[r²SCAN+D3(BJ)] PtNiO4 (P2/m): softest optical mode frequency at q = 0 (negative if unstable) = 199.0 cm⁻¹
[r²SCAN+rVV10] ZrReSe3Te (P3m1), at 4 GPa: softest optical mode frequency at q = 0 (negative if unstable) = 27.87 cm⁻¹
[LDA+U] SnTaAsO6 (P312): softest optical mode frequency at q = 0 (negative if unstable) = -70.95 cm⁻¹
[HISS] NbMnFeSn (F-43m): softest optical mode frequency at q = 0 (negative if unstable) = 194.0 cm⁻¹
[rigid-ion Morse (force field)] CaZnO2 (Cmcm): softest optical mode frequency at q = 0 (negative if unstable) = -73.05 cm⁻¹
[DFT-r2SCAN] NaSr2TlCl6 (R3): softest optical mode frequency at q = 0 (negative if unstable) = 42.33 cm⁻¹, orientationally averaged electronic relative permittivity εr,∞ = 2.688, zero-frequency electronic refractive index (directional average) = 1.639, optical birefringence (extraordinary minus ordinary) = -0.021
[DFT (LDA)] SiSn (Cm), at 3 GPa: softest optical mode frequency at q = 0 (negative if unstable) = 46.65 cm⁻¹
[DFT-r2SCAN] VPt3 (Pm-3m): softest optical mode frequency at q = 0 (negative if unstable) = 114.4 cm⁻¹
[DFT-PBEsol] Mg3ZnO4 (C2/m): softest optical mode frequency at q = 0 (negative if unstable) = 152.5 cm⁻¹, lattice thermal conductivity at room temperature, averaged over x, y and z = 13.54 W/mK, Tr(κL)/3 at room temperature with zero isotopic mass variance = 14.06 W/mK
[DFT-r2SCAN] Cd6S2Se3Te (P3m1): softest optical mode frequency at q = 0 (negative if unstable) = 20.02 cm⁻¹, lattice thermal conductivity at room temperature, averaged over x, y and z = 4.400 W/mK, lattice thermal conductivity perpendicular to the c axis at room temperature = 4.833 W/mK, Tr(κL)/3 at room temperature with zero isotopic mass variance = 4.474 W/mK
[DFT-PBEsol] LaY3Fe4C4 (I4mm): softest optical mode frequency at q = 0 (negative if unstable) = 89.32 cm⁻¹
[DFT-PBEsol] CuBOSe (Cc), at 3 GPa: softest optical mode frequency at q = 0 (negative if unstable) = 45.27 cm⁻¹, orientationally averaged electronic relative permittivity εr,∞ = 8.678, zero-frequency electronic refractive index (directional average) = 2.946
[DFT (LDA)] Cu2Si (Fm-3m), on the lattice of Cu2Ge: softest optical mode frequency at q = 0 (negative if unstable) = 145.8 cm⁻¹
[PET-OMAD-S (machine-learned potential)] CsK2Bi (Fm-3m): softest optical mode frequency at q = 0 (negative if unstable) = 43.38 cm⁻¹
[rigid-ion Morse (force field)] CaZrSn2O7 (C2): softest optical mode frequency at q = 0 (negative if unstable) = 38.00 cm⁻¹
[DFT-PBEsol] Ir5Ni (P4/mmm), -2% biaxial strain in the (110) plane: softest optical mode frequency at q = 0 (negative if unstable) = 82.46 cm⁻¹